crystal; symmetry; functional; magnetic moment [μB/formula unit]
Y3Mg2Sn3; No. 193; r2SCAN; 0.89
θ-Fe4Al13; No. 12; r2SCANh; 0.92